{"formula": "Mg2RuGe", "sg": "P63/mmc", "xc": "r2SCAN, from the optical spectrum", "plasma frequency ω_p of the free electrons [eV]": 5.05}